{"formula": "Ca5InGa2", "sg": "I4/mcm", "xc": "DFT-r2SCAN", "color coordinate L*": 83, "CIE 1976 a* coordinate": -5, "color parameter b*": -1, "CIELAB chroma": 5}
{"formula": "Ba2YGeS5", "sg": "Cmc21", "xc": "r2SCAN+SOC", "remark": "The undoped crystal's own electrons and holes change the coefficient by 10 μV/K or more up to 10²¹ per cm³ at 300 K, up to 10²¹ at 600 K and up to 10²¹ at 900 K, and the second set's often at heavier doping and lower temperature too. Those values, of which some even have their sign reversed, hang on the overlap, and on giving electrons and holes the same relaxation time. r2SCAN can close a real gap. HSE06 gives these bands no gap", "carrier concentration n = p in the undoped material at 300 K [per cm³]": 2.1e+21, "carrier concentration n = p in the undoped material at 600 K [per cm³]": 2.1e+21, "carrier concentration n = p in the undoped material at 900 K [per cm³]": 2.1e+21}
{"formula": "pyrite-type CdO2", "case": "-2.4% isotropic strain within the (110) plane", "xc": "DFT-HSE06", "theoretical band gap Eg [eV]": 3.07}
{"formula": "Ta3O8", "sg": "Pmma", "case": "+1.5% uniaxial deformation along [010]", "xc": "DFT-PBEsol", "density of states N(E) averaged over approximately EF ± 0.4 eV [states/eV per atom]": 0.439, "strain energy [meV/atom]": 5.596, "uniaxial stress (tension positive) [GPa]": 8.712}
{"formula": "SnBi3Sb4", "sg": "Amm2", "xc": "r2SCAN+rVV10", "color coordinate L*": 91, "CIE 1976 a* coordinate": -1, "color parameter b*": -1, "CIELAB chroma": 1}
{"formula": "Bi6HfO8(PO4)2", "sg": "C2", "xc": "r2SCAN shifted to the HSE06 gap+SOC", "lowest photon energy with direct absorption coefficient α_dir ≥ 1 μm⁻¹ [eV]": 3.87, "theoretical absorption threshold measured from the band-gap energy [eV]": 0.10, "lowest photon energy with direct absorption coefficient α_dir ≥ 10 μm⁻¹ [eV]": 4.52, "direct absorption coefficient at 589 nm [per μm]": 0.00, "η_max of an ideal 0.5 μm thick solar cell (direct transitions only) [%]": 0.1}
{"formula": "Sr2IrSnN", "sg": "P4/mmm", "xc": "DFT-r2SCAN", "unscreened Drude plasma energy [eV]": 4.46, "smallest principal Drude plasma energy ħω_p [eV]": 4.07, "ħω of the lowest plasmon [eV]": 7.10, "−ε′/ε″ (633 nm)": 2.0, "opaque-surface solar absorptance α_sol [%]": 36, "VLT (10 nm film) [%]": 62}
{"formula": "In5SnSb3Te", "sg": "P1", "xc": "PET-OMat-S (machine-learned potential)", "softest optical mode frequency at q = 0 (negative if unstable) [cm^-1]": 38.92}
{"formula": "NaCa2CeO4", "sg": "I4/mmm", "xc": "DFT-HSE06", "maximum absolute local magnetic moment on Ce (atomic-sphere integration) [μ_B]": 0.93}
{"formula": "BaB2Se6", "sg": "Cmce", "xc": "DFT-r2SCAN", "F_vib(50 K) [meV/atom]": 42, "F_vib(100 K) [meV/atom]": 36, "F_vib(200 K) [meV/atom]": 14, "F_vib(298 K) [meV/atom]": -17, "F_vib(600 K) [meV/atom]": -154, "F_vib(1000 K) [meV/atom]": -392}
{"formula": "Zr6CuAl2", "sg": "P-62m", "xc": "DFT-r2SCAN", "intraband plasma frequency [eV]": 3.89, "square root of the mean-square Fermi velocity [×10⁵ m/s]": 3.54, "product of electrical resistivity ρ and carrier mean free path λ [×10⁻¹⁶ Ω m²]": 12.1, "smallest principal plasma frequency [eV]": 2.40, "largest principal value of ωp [eV]": 5.83, "product of resistivity and electron mean free path along the most favourable axis [×10⁻¹⁶ Ω m²]": 5.83}
{"formula": "BaTmPuO6", "sg": "P-31c", "xc": "DFT-r2SCAN", "hole effective density of states (Nv) at 300 K [per cm³]": 9.8e+19, "separation of the two highest valence bands in the VBM spin channel [eV]": 0.08, "depth of the opposite-spin valence-band top below the VBM [eV]": 0.14}
{"formula": "TlCa2PuBr8", "sg": "P2/m", "xc": "r2SCAN+U", "first-neighbor distance r(Ca–Br) [angstrom]": 2.86, "first-neighbor distance r(Pu–Br) [angstrom]": 2.86, "first-neighbor distance r(Tl–Br) [angstrom]": 3.20}
{"formula": "Cu2ZnSiTe3S", "sg": "Cm", "case": "Cu vacancy, in the growth that favours it most", "xc": "r2SCAN with HSE06 band edges", "defect formation energy with EF halfway between the VBM and CBM [eV]": 0.01}
{"formula": "Sr3Pd2Sb4", "sg": "C2/m", "xc": "r2SCAN+rVV10", "average interband ε₂ between 800 and 2500 nm": 7.4}
{"formula": "Y9Al3N2", "sg": "P-3m1", "xc": "DFT-r2SCAN", "B0 [GPa]": 71}
{"formula": "Fr2Tl3Sb", "sg": "C2/c", "xc": "DFT-r2SCAN", "6s-projected local density of states at the Fermi level per eV per thallium atom": 0.027, "6p-projected local density of states at the Fermi level per eV per thallium atom": 0.42, "5s-projected local density of states at the Fermi level per eV per antimony atom": 0.012, "5p-projected local density of states at the Fermi level per eV per antimony atom": 0.63}
{"formula": "CuVO3F", "sg": "P-1", "case": "at 300 K", "xc": "DFT-r2SCAN", "lattice contribution to the thermal conductivity [W/(m·K)]": 6.2, "κL (isotopically pure) [W/(m·K)]": 6.2, "κph with boundary scattering for 100 nm grains [W/(m·K)]": 4.8, "lattice contribution to the thermal diffusivity [mm²/s]": 2.2, "CV [MJ/(m³ K)]": 2.88, "Cv-weighted anharmonic phonon linewidth as % of frequency": 2.6}
{"formula": "Sr3Sc2Si3O12", "sg": "Ia-3d", "xc": "DFT-r2SCAN", "Vzz at the Sr nucleus [×10²¹ V/m²]": -10.2, "strontium electric field gradient (EFG) asymmetry parameter": 0.60, "unsigned quadrupole coupling constant (QCC) of Sr [MHz]": 75.0, "highest Sr NQR frequency [MHz]": 12.1, "Vzz at the Sc nucleus [×10²¹ V/m²]": 3.57, "scandium electric field gradient (EFG) asymmetry parameter": 0.00}
{"formula": "Ga(IO3)3", "sg": "P6_3", "case": "interstitial O, equilibrated with the crystal's decomposition phases", "xc": "r2SCAN with HSE06 band edges", "defect formation energy ΔHD,q (q = 0, EF = EV) [eV]": 1.68, "defect formation energy ΔHD,q (q = -2, EF = EV) [eV]": 6.84}
{"formula": "chalcopyrite CuAlSe2", "sg": "I-42d", "case": "(100) biaxial strain, ε∥ = +2%, ε⊥ = 0", "xc": "DFT-r2SCAN", "strain energy [meV/atom]": 8.124, "average of the two in-plane principal stresses (tension taken as positive) [GPa]": 2.884}
{"formula": "Ag2SnF7", "sg": "C2/c", "xc": "DFT-r2SCAN", "electron band mass [m_e]": 7.40}
{"formula": "Li2CeI6", "sg": "P-31m", "xc": "r2SCAN+rVV10 shifted to the HSE06 gap", "theoretical absorption threshold measured from the band-gap energy [eV]": 0.27, "lowest photon energy with direct absorption coefficient α_dir ≥ 10 μm⁻¹ [eV]": 2.19, "direct absorption coefficient at 589 nm [per μm]": 1.7, "η_max of an ideal 0.5 μm thick solar cell (direct transitions only) [%]": 18.4}
{"formula": "Ba2PdP2", "sg": "C2/m", "xc": "r2SCAN+rVV10", "5d-projected local density of states at the Fermi level per eV per barium atom": 0.27, "4d-projected local density of states at the Fermi level per eV per palladium atom": 0.56, "3p-projected local density of states at the Fermi level per eV per phosphorus atom": 0.63}